First-principles data

Ge1 O4 W1 (P2/c)
functional: DFT (PBE)
volume of the unit cell: 173.9 Å³
number of formula units Z: 2

Ge1 Si2 (Imm2)
functional: DFT (PBEsol)
conventional cell volume: 251.9 Å³
number of formula units Z: 4
volume per atom: 20.99 Å³